DFT results

Task: estimate the DFT-PBEsol result for frohbergite (iron ditelluride).
Answer: conventional cell volume (6 atoms) 121.9 Å³

Task: estimate the rVV10 result for Fe7Pt (Pmmm).
Answer: unit cell volume (Z = 1) 100.2 Å³

Q: What does r²SCAN+rVV10 give for NOBr (nitrosyl bromide) (P21/c)?
A: The cell volume V is 240.1 Å³, the number of atoms in the cell is 12 and the volume per atom is 20.01 Å³.

Task: estimate the optB86b-vdW result for ZrLuN2 (R-3m).
Answer: unit-cell volume (hexagonal axes, 12 atoms) 149.9 Å³